- Na2PdH2 in I4/mmm: r²SCAN cell volume (Z = 2) 140.9 Å³
- VTiO4 in Cmmm: PET-OMat-S (machine-learned potential) conventional cell volume 126.1 Å³, number of atoms in the cell 12
- Y2Ga3Si in Pmm2: r²SCAN cell volume V (Z = 1) 121.0 Å³
- LaAc2MnO in P4/mmm: r²SCAN unit-cell volume (5 atoms) 142.9 Å³
- CoPd in C2/m: PET-OMat-S (machine-learned potential) cell volume 106.5 Å³, number of formula units Z 4
- La2GaAlO6 in R-3: r²SCAN cell volume V (hexagonal axes) 340.2 Å³, number of formula units Z 3
- ordered AlSb0.25As0.5P0.25 in P-42m: PBE+D3 cell volume V (8 atoms) 192.4 Å³
- YPd2ZnGa2 in P-3m1: PBEsol conventional cell volume 102.7 Å³, number of atoms in the cell 6
- Hg4Zn3BeSe8 in P1: r²SCAN+rVV10 unit-cell volume (Z = 1) 393.0 Å³
- Ba3CdCo2O6 in C2: r²SCAN+U unit cell volume (Z = 2) 424.1 Å³, volume per atom 17.67 Å³
- Ta6GeSb in Pm-3: MACE-MPA-0 (machine-learned potential) unit cell volume 142.1 Å³, number of formula units Z 1, volume per atom 17.76 Å³
- CsSbS2 in P21/c: r²SCAN cell volume V 539.8 Å³, number of formula units Z 4
- YCdAsO in P4/nmm: PBEsol unit-cell volume 147.2 Å³, number of formula units Z 2
- Ag3TeSe2 in P2_1/m: r²SCAN+rVV10 unit cell volume (12 atoms) 291.7 Å³
- MgZn4Se5 in I-4m2: r²SCAN+rVV10 conventional cell volume 462.4 Å³, number of formula units Z 2
- hexagonal C40 titanium disilicide: PBEsol cell volume (9 atoms) 124.9 Å³